Computed values

Q: What does r²SCAN+rVV10 give for La[B(OH)4](SO4)·H2O (P-1)?
A: The layer thickness between outermost nuclei is 8.71 Å, the layer spacing in the crystal is 8.27 Å and the shortest contact between layers is 1.81 Å.

Q: What does r²SCAN+rVV10 give for ZnHCl (P21/c)?
A: The layer thickness between outermost nuclei is 4.19 Å, the layer spacing in the crystal is 6.12 Å and the shortest contact between layers is 3.38 Å.